{"formula": "Rb2LiGa3F12", "sg": "R-3m", "xc": "r²SCAN", "quadrupole coupling size (Li) [MHz]": 0.027, "highest NQR line (Li) [MHz]": 0.013, "field gradient Vzz (Ga) [×10²¹ V/m²]": -9.27, "field gradient's asymmetry (Ga)": 0.09, "quadrupole coupling size (Ga) [MHz]": 38.3, "highest NQR line (Ga) [MHz]": 19.2}
{"formula": "La2MgCo5B2", "sg": "P4/mbm", "xc": "r²SCAN", "quadrupole coupling size (Mg) [MHz]": 2.16, "highest NQR line (Mg) [MHz]": 0.627, "field gradient Vzz (B) [×10²¹ V/m²]": 0.34, "field gradient's asymmetry (B)": 0.33, "quadrupole coupling size (B) [MHz]": 0.339, "highest NQR line (B) [MHz]": 0.172}
{"formula": "LiTi2N3", "sg": "Immm", "xc": "r²SCAN", "quadrupole coupling size (Ti) [MHz]": 9.51, "highest NQR line (Ti) [MHz]": 2.01}
{"formula": "Sc3MgGa2", "sg": "P4/mmm", "xc": "r²SCAN", "quadrupole coupling size (Ga) [MHz]": 6.03, "highest NQR line (Ga) [MHz]": 3.02}
{"formula": "La2Pd2Cu15", "sg": "R-3m", "xc": "r²SCAN", "quadrupole coupling size (Pd) [MHz]": 131, "highest NQR line (Pd) [MHz]": 39.2}
{"formula": "Sr4Bi4Mn2Nb4O23", "sg": "C2/m", "xc": "r2SCAN+U", "quadrupole coupling size (Bi) [MHz]": 406, "highest NQR line (Bi) [MHz]": 67.4, "field gradient Vzz (Mn) [×10²¹ V/m²]": 5.56, "field gradient's asymmetry (Mn)": 0.97, "quadrupole coupling size (Mn) [MHz]": 44.3, "highest NQR line (Mn) [MHz]": 11.8}
{"formula": "Ba4BiSbO", "sg": "Cmcm", "xc": "r2SCAN+rVV10", "quadrupole coupling size (Sb) [MHz]": 66.1, "highest NQR line (Sb) [MHz]": 18.2, "field gradient Vzz (O) [×10²¹ V/m²]": 4.59, "field gradient's asymmetry (O)": 0.00, "quadrupole coupling size (O) [MHz]": 2.84, "highest NQR line (O) [MHz]": 0.852}
{"formula": "Cs5OBrCl2", "sg": "Immm", "xc": "r2SCAN+rVV10", "quadrupole coupling size (Br) [MHz]": 18.1, "highest NQR line (Br) [MHz]": 9.13, "field gradient Vzz (Cl) [×10²¹ V/m²]": -1.40, "field gradient's asymmetry (Cl)": 0.64, "quadrupole coupling size (Cl) [MHz]": 2.76, "highest NQR line (Cl) [MHz]": 1.47}
{"formula": "C14H12ClNO3S", "sg": "P-1", "xc": "r2SCAN+rVV10", "quadrupole coupling size (S) [MHz]": 9.57, "highest NQR line (S) [MHz]": 4.80, "field gradient Vzz (Cl) [×10²¹ V/m²]": 35.0, "field gradient's asymmetry (Cl)": 0.15, "quadrupole coupling size (Cl) [MHz]": 69.2, "highest NQR line (Cl) [MHz]": 34.7}
{"formula": "EuOs4B4", "sg": "P4_2/n", "xc": "r²SCAN", "quadrupole coupling size (B) [MHz]": 1.47, "highest NQR line (B) [MHz]": 0.752}
{"formula": "Mg30ZnVO32", "sg": "P4/mmm", "xc": "r2SCAN+U", "quadrupole coupling size (V) [MHz]": 0.080, "highest NQR line (V) [MHz]": 0.017}
{"formula": "HfNiAs", "sg": "Pnma", "xc": "r²SCAN", "quadrupole coupling size (Ni) [MHz]": 7.40, "highest NQR line (Ni) [MHz]": 3.81, "field gradient Vzz (As) [×10²¹ V/m²]": 7.97, "field gradient's asymmetry (As)": 0.18, "quadrupole coupling size (As) [MHz]": 59.9, "highest NQR line (As) [MHz]": 30.1}
{"formula": "Rb2ZrF6", "sg": "P-3m1", "xc": "r²SCAN", "quadrupole coupling size (Zr) [MHz]": 20.3, "highest NQR line (Zr) [MHz]": 6.08, "field gradient Vzz (F) [×10²¹ V/m²]": 1.93, "field gradient's asymmetry (F)": 0.40}
{"formula": "ZrPt3Al2", "sg": "P6_3/mmc", "xc": "r²SCAN", "quadrupole coupling size (Al) [MHz]": 5.55, "highest NQR line (Al) [MHz]": 1.67}
{"formula": "SrSb2F12", "sg": "P-1", "xc": "r2SCAN+rVV10", "quadrupole coupling size (Sb) [MHz]": 46.7, "highest NQR line (Sb) [MHz]": 13.2}
{"formula": "CsMgPdCl6", "sg": "C2", "xc": "r2SCAN+rVV10", "quadrupole coupling size (Mg) [MHz]": 2.47, "highest NQR line (Mg) [MHz]": 0.677}